Fr2C2O4·H2O (C2/c) / DFT-r2SCAN / mean Bader charge (Fr): 0.92 e / mean Bader charge (H): 0.62 e / mean Bader charge (C): 1.71 e / mean Bader charge (O): -1.30 e
In1 Pd2 Sb1 Ti2 (I-42d) / DFT-r2SCAN / mean Bader charge (Ti): 1.46 e / mean Bader charge (Pd): -1.38 e / mean Bader charge (In): 0.05 e / mean Bader charge (Sb): -0.20 e
Au1 Ca8 In2 (C2/m) / DFT-r2SCAN / mean Bader charge (Ca): 1.20 e / mean Bader charge (Au): -3.44 e / mean Bader charge (In): -3.09 e
Mn2 Ta3 (P4/mmm) / DFT-r2SCAN / mean Bader charge (Ta): 0.49 e / mean Bader charge (Mn): -0.74 e
Hf5TaRu6 (Immm) / DFT-r2SCAN / mean Bader charge (Hf): 1.57 e / mean Bader charge (Ta): 1.17 e / mean Bader charge (Ru): -1.50 e
Eu1 F6 Th1 (Cmme) / DFT-r2SCAN / mean Bader charge (Eu): 1.75 e / mean Bader charge (Th): 3.03 e / mean Bader charge (F): -0.80 e
K3MnO4 (I-42m) / r2SCAN+U / mean Bader charge (K): 0.85 e / mean Bader charge (Mn): 1.95 e / mean Bader charge (O): -1.13 e
Co1 I4 K2 (P21/m) / r2SCAN+U+rVV10 / mean Bader charge (K): 0.84 e / mean Bader charge (Co): 0.88 e / mean Bader charge (I): -0.64 e